First-principles data

Ru2Cu (space group P-3m1); PBEsol; elastic Debye temperature θ_D: 460.5 K
MoWC (space group R3m); r2SCAN; elastic Debye temperature θ_D: 467.1 K